Calculated properties

- PPdY [P63/mmc]: r2SCAN meta-GGA volume-normalised absorption cross-section of a small spherical particle in water over 400–700 nm 16 μm²/μm³, volume-normalised absorption cross-section of a small spherical particle in water over 700–1350 nm 3.3 μm²/μm³
- Fe6IrSi [P4/mmm]: r2SCAN meta-GGA volume-normalised absorption cross-section of a small spherical particle in water over 400–700 nm 15 μm²/μm³, volume-normalised absorption cross-section of a small spherical particle in water over 700–1350 nm 4.3 μm²/μm³
- AuBPdPt [R3m]: r2SCAN meta-GGA volume-normalised absorption cross-section of a small spherical particle in water over 400–700 nm 19 μm²/μm³, volume-normalised absorption cross-section of a small spherical particle in water over 700–1350 nm 4.2 μm²/μm³
- C2SbSc4Sn [P-6m2]: r2SCAN meta-GGA volume-normalised absorption cross-section of a small spherical particle in water over 400–700 nm 19 μm²/μm³, volume-normalised absorption cross-section of a small spherical particle in water over 700–1350 nm 5.1 μm²/μm³
- BaRhIn [Pnma]: r2SCAN meta-GGA volume-normalised absorption cross-section of a small spherical particle in water over 400–700 nm 18 μm²/μm³, volume-normalised absorption cross-section of a small spherical particle in water over 700–1350 nm 5.5 μm²/μm³
- RhAu2Zn2 [Cmmm]: r2SCAN meta-GGA volume-normalised absorption cross-section of a small spherical particle in water over 400–700 nm 22 μm²/μm³, volume-normalised absorption cross-section of a small spherical particle in water over 700–1350 nm 4.2 μm²/μm³
- Sc11Pt4Al9 [Cmmm]: r2SCAN meta-GGA volume-normalised absorption cross-section of a small spherical particle in water over 400–700 nm 15 μm²/μm³, volume-normalised absorption cross-section of a small spherical particle in water over 700–1350 nm 5.3 μm²/μm³
- As2Hf [Pnma]: r2SCAN meta-GGA volume-normalised absorption cross-section of a small spherical particle in water over 400–700 nm 8.0 μm²/μm³, volume-normalised absorption cross-section of a small spherical particle in water over 700–1350 nm 3.1 μm²/μm³
- Sr3LaAl8 [R3m]: r2SCAN meta-GGA volume-normalised absorption cross-section of a small spherical particle in water over 400–700 nm 17 μm²/μm³, volume-normalised absorption cross-section of a small spherical particle in water over 700–1350 nm 5.0 μm²/μm³
- C5ScTa4 [R-3m]: r2SCAN meta-GGA volume-normalised absorption cross-section of a small spherical particle in water over 400–700 nm 20 μm²/μm³, volume-normalised absorption cross-section of a small spherical particle in water over 700–1350 nm 7.5 μm²/μm³
- Al2NbRh3 [P4/mmm]: r2SCAN meta-GGA volume-normalised absorption cross-section of a small spherical particle in water over 400–700 nm 14 μm²/μm³, volume-normalised absorption cross-section of a small spherical particle in water over 700–1350 nm 5.4 μm²/μm³
- C2Hf2Ti [C2/m]: r2SCAN meta-GGA volume-normalised absorption cross-section of a small spherical particle in water over 400–700 nm 16 μm²/μm³, volume-normalised absorption cross-section of a small spherical particle in water over 700–1350 nm 6.7 μm²/μm³
- Sr2Au6In [P-3m1]: r2SCAN meta-GGA volume-normalised absorption cross-section of a small spherical particle in water over 400–700 nm 26 μm²/μm³, volume-normalised absorption cross-section of a small spherical particle in water over 700–1350 nm 4.5 μm²/μm³
- IrNi2Ta [P4/mmm]: r2SCAN meta-GGA volume-normalised absorption cross-section of a small spherical particle in water over 400–700 nm 7.3 μm²/μm³, volume-normalised absorption cross-section of a small spherical particle in water over 700–1350 nm 2.1 μm²/μm³
- GaHfPdRh [F-43m]: r2SCAN meta-GGA volume-normalised absorption cross-section of a small spherical particle in water over 400–700 nm 14 μm²/μm³, volume-normalised absorption cross-section of a small spherical particle in water over 700–1350 nm 8.6 μm²/μm³
- Mg4Zn [I4/m]: r2SCAN meta-GGA volume-normalised absorption cross-section of a small spherical particle in water over 400–700 nm 4.0 μm²/μm³, volume-normalised absorption cross-section of a small spherical particle in water over 700–1350 nm 1.1 μm²/μm³
- Ir2RuY4 [R-3m]: r2SCAN meta-GGA volume-normalised absorption cross-section of a small spherical particle in water over 400–700 nm 20 μm²/μm³, volume-normalised absorption cross-section of a small spherical particle in water over 700–1350 nm 5.9 μm²/μm³
- Co3MgSi7 [R-3c]: r2SCAN meta-GGA volume-normalised absorption cross-section of a small spherical particle in water over 400–700 nm 7.9 μm²/μm³, volume-normalised absorption cross-section of a small spherical particle in water over 700–1350 nm 3.1 μm²/μm³
- CCuLaMn [P4/nmm]: r2SCAN meta-GGA volume-normalised absorption cross-section of a small spherical particle in water over 400–700 nm 16 μm²/μm³, volume-normalised absorption cross-section of a small spherical particle in water over 700–1350 nm 4.4 μm²/μm³
- AuHfPd6 [P4/mmm]: r2SCAN meta-GGA volume-normalised absorption cross-section of a small spherical particle in water over 400–700 nm 11 μm²/μm³, volume-normalised absorption cross-section of a small spherical particle in water over 700–1350 nm 6.1 μm²/μm³
- Au6InSr12 [Im-3]: r2SCAN meta-GGA volume-normalised absorption cross-section of a small spherical particle in water over 400–700 nm 37 μm²/μm³, volume-normalised absorption cross-section of a small spherical particle in water over 700–1350 nm 9.2 μm²/μm³
- Ga2In5Mg2 [P-1]: r2SCAN meta-GGA volume-normalised absorption cross-section of a small spherical particle in water over 400–700 nm 5.9 μm²/μm³, volume-normalised absorption cross-section of a small spherical particle in water over 700–1350 nm 1.6 μm²/μm³
- Ba2Ga3Zn [Fmmm]: r2SCAN meta-GGA volume-normalised absorption cross-section of a small spherical particle in water over 400–700 nm 21 μm²/μm³, volume-normalised absorption cross-section of a small spherical particle in water over 700–1350 nm 6.2 μm²/μm³
- CaGeZn [P63/mmc]: r2SCAN meta-GGA volume-normalised absorption cross-section of a small spherical particle in water over 400–700 nm 14 μm²/μm³, volume-normalised absorption cross-section of a small spherical particle in water over 700–1350 nm 5.3 μm²/μm³